When rhombohedral lead tin oxide (PbSnO2) [R3m] is calculated with r²SCAN, the cell volume (hexagonal axes, Z = 3) is 218.8 Å³.

When monoclinic cobalt(II) arsenate [P21/c] is calculated with r2SCAN+U, the cell volume is 617.8 Å³ and the number of atoms in the cell is 52.

When cubic lead(II) fluoride [Fm-3m] is calculated with AM05, the unit cell volume is 208.5 Å³, the number of atoms in the cell is 12 and the volume per atom is 17.38 Å³.

When trigonal NbSSe [P-3m1] is calculated with PBE+D3(BJ), the volume of the unit cell (Z = 2) is 119.8 Å³ and the volume per atom is 19.96 Å³.

When trigonal BaSrZn2SiSn [P3m1] is calculated with r²SCAN, the volume of the unit cell is 166.3 Å³ and the number of formula units Z is 1.

We ran vdW-DF-cx on zincite (zinc(II) oxide) and found that its unit cell volume (Z = 2) is 47.78 Å³ and its volume per atom is 11.94 Å³.

We ran r2SCAN+rVV10 on trigonal BiAs2Te3I3 [P31m] and found that its cell volume V is 311.1 Å³, its number of atoms in the cell is 9 and its volume per atom is 34.57 Å³.

We ran PBE on tetragonal yttrium oxyiodide [P4/nmm] and found that its unit cell volume is 161.4 Å³ and its number of atoms in the cell is 6.

When triclinic Ag2Zn2In2Se5S [P1] is calculated with r2SCANh, the volume of the unit cell is 305.9 Å³ and the number of formula units Z is 1.

When monoclinic Ga4Al4P3As5 [Cm] is calculated with MACE-MPA-0 (machine-learned potential), the unit cell volume is 718.3 Å³, the number of formula units Z is 2 and the volume per atom is 22.45 Å³.

When Cr2Co [Fd-3m] is calculated with mBEEF, the cell volume V (24 atoms) is 260.4 Å³.

We ran r2SCANh on monoclinic strontium hafnium zirconium oxide (Sr2HfZrO6) [Pm] and found that its unit-cell volume is 184.9 Å³, its number of atoms in the cell is 10 and its volume per atom is 18.49 Å³.

We ran r2SCAN+rVV10 on monoclinic strontium aluminate [C2] and found that its volume of the conventional unit cell (28 atoms) is 381.4 Å³.

When orthorhombic selenium trioxide [Pnna] is calculated with PET-OMAD-S+D3(BJ) (machine-learned potential), the unit cell volume is 165.1 Å³ and the number of formula units Z is 4.

We ran r²SCAN on orthorhombic yttrium cobalt silicide (YCoSi2) [Cmcm] and found that its conventional cell volume is 257.6 Å³ and its number of formula units Z is 4.

We ran PET-MAD-S 1.6 (machine-learned potential) on tetragonal Pb2Sn2Se2TeS [P4/mmm] and found that its cell volume V (8 atoms) is 234.5 Å³.

We ran r²SCAN on monoclinic MgCdZnTe2Se [C2] and found that its unit-cell volume is 722.9 Å³ and its number of atoms in the cell is 24.

When AgNiZn2 [P4/mmm] is calculated with PET-OMat-S (machine-learned potential), the unit-cell volume is 56.09 Å³ and the number of atoms in the cell is 4.

When tetragonal intermetallic Ti4PdZnGa10 [P4/mmm] is calculated with r²SCAN, the unit-cell volume is 241.6 Å³, the number of atoms in the cell is 16 and the volume per atom is 15.10 Å³.

We ran r2SCAN+rVV10 on GaS2 [Aea2] and found that its conventional cell volume is 530.6 Å³ and its number of atoms in the cell is 24.

When trigonal cesium hexafluorostannate [P-3m1] is calculated with HSE06, the unit cell volume is 181.9 Å³ and the number of atoms in the cell is 9.

When trigonal CsAgGeF6 [P312] is calculated with PET-MAD-S 1.6 (machine-learned potential), the volume of the unit cell is 179.8 Å³ and the number of formula units Z is 1.

We ran r2SCAN+rVV10 on orthorhombic Sr3Te2Se [Immm] and found that its unit cell volume is 417.6 Å³ and its number of formula units Z is 2.

We ran PET-OMat-S (machine-learned potential) on FeB-type titanium monosilicide [Pnma] and found that its unit cell volume is 119.6 Å³ and its number of atoms in the cell is 8.

We ran r²SCAN on K2NiAs2 [Cmcm] and found that its cell volume is 527.0 Å³ and its number of formula units Z is 4.

We ran r²SCAN on monoclinic palladium gold gallium oxide (Pd2AuGaO5) [P21/m] and found that its conventional cell volume (Z = 2) is 229.3 Å³.

We ran r²SCAN on tetragonal praseodymium nickel antimonide (PrNiSb2) [P4/nmm] and found that its cell volume V (8 atoms) is 191.8 Å³.

When cubic intermetallic CoPtAl [F-43m] is calculated with PBEsol, the cell volume is 189.8 Å³ and the number of formula units Z is 4.

When tetragonal ErSF [P4/nmm] is calculated with r²SCAN (remark: not the ground state), the conventional cell volume is 95.96 Å³ and the number of atoms in the cell is 6.

When CuGaAl [Fmmm] is calculated with PET-MAD-S 1.6 (machine-learned potential), the volume of the unit cell (Z = 8) is 352.5 Å³.

When tetragonal Cd5OSe4 [I-4m2] is calculated with HSE06, the unit cell volume (Z = 2) is 514.6 Å³ and the volume per atom is 25.73 Å³.

When tetragonal gadolinium bismuth thorium oxide (GdBiThO2) [I4mm] is calculated with r²SCAN, the volume of the conventional unit cell is 207.0 Å³, the number of atoms in the cell is 10 and the volume per atom is 20.70 Å³.